LDA run on VMoC2 in P-3m1 finished: cell volume per atom = 9.5 Å³/atom
MACE-MPA-0+D3(BJ) (machine-learned potential) run on Al2ScLaO6 in R32 finished: lowest ω_opt(Γ) (< 0 if imaginary) = -221.7 cm⁻¹